Simulation summary

amorphous Ge14Sb5Te81 by r2SCAN+rVV10 (remark: a learned potential made the glass) -> lattice vibrational entropy at 300 K 5.99 k_B per atom, zero-point energy per atom 18.0 meV per atom